DFT results

Calculations on tetragonal AlCdGaS4 (space group I-4, no. 82) with G0W0@r2SCAN, before the exciton yield a calculated G₀W₀ quasiparticle gap (excitonic effects neglected) of 4.06 eV.